Calculations on Li2RhPb in F-43m with PBEsol, quasi-harmonic to first order, at constant pressure, with the electrons' part, if any yield an isobaric heat capacity Cp at 300 K (PBEsol) of 93.2 J/(mol K). Calculations on Cd3Li4Pd in I4/mmm with PBEsol, quasi-harmonic to first order, at constant pressure, with the electrons' part, if any yield an isobaric heat capacity Cp at 300 K (PBEsol) of 192.8 J/(mol K). With PBEsol, quasi-harmonic to first order, at constant pressure, we obtain for delta-yttrium dihydride (YH2) in Fm-3m an isobaric heat capacity Cp at 300 K (PBEsol) of 34.5 J/(mol K). Experimentally, it has a heat capacity of 8.243 cal/(mol K) (298 K). With PBEsol, quasi-harmonic to first order, at constant pressure, with the electrons' part, if any, we obtain for NiSi2AsP2 in Imm2 an isobaric heat capacity Cp at 300 K (PBEsol) of 127.8 J/(mol K). With PBEsol, quasi-harmonic to first order, at constant pressure, we obtain for Zr2CSe MAX phase in P63/mmc an isobaric heat capacity Cp at 300 K (PBEsol) of 86.0 J/(mol K). With PBEsol, quasi-harmonic to first order, at constant pressure, with the electrons' part, if any, we obtain for La3Po4 in Cmmm an isobaric heat capacity Cp at 300 K (PBEsol) of 176.4 J/(mol K). Calculations on BaRh4Sb12 in Im-3 with PBEsol, quasi-harmonic to first order, at constant pressure, with the electrons' part, if any yield an isobaric heat capacity Cp at 300 K (PBEsol) of 418 J/(mol K). Calculations on wulfenite (lead molybdate) (PbMoO4) in I4_1/a with PBEsol, quasi-harmonic to first order, at constant pressure, with the electrons' part, if any yield an isobaric heat capacity Cp at 300 K (PBEsol) of 121.2 J/(mol K). Measurements on PbMoO4 (I41/a) find a heat capacity of 119 J/(mol K) (tetragonal, single crystal). Calculations on AgIO3 in P212121 with PBEsol, quasi-harmonic to first order, at constant pressure, with the electrons' part, if any yield an isobaric heat capacity Cp at 300 K (PBEsol) of 107.0 J/(mol K). Experiment gives AgIO3 (Pca21) a heat capacity of 102.9 J/(mol K) (single crystal, 298 K). Calculations on Nb5Sb2Te2 in C2/m with PBEsol, quasi-harmonic to first order, at constant pressure, with the electrons' part, if any yield an isobaric heat capacity Cp at 300 K (PBEsol) of 217.8 J/(mol K). With PBEsol, quasi-harmonic to first order, at constant pressure, with the electrons' part, if any, we obtain for YPd2Ge2 in I4/mmm an isobaric heat capacity Cp at 300 K (PBEsol) of 123.5 J/(mol K). With PBEsol, quasi-harmonic to first order, at constant pressure, we obtain for CN2TaZr2 in I4/mmm an isobaric heat capacity Cp at 300 K (PBEsol) of 118.2 J/(mol K).